Q: What does PBE give for DyIr₂B (No. 180)?
A: The volume of the unit cell (12 atoms) is 190.2 Å³ and the volume per atom is 15.85 Å³.

Task: estimate the PBEsol result for GeTiO₄ (No. 65).
Answer: volume of the unit cell 119.7 Å³ and number of atoms in the cell 12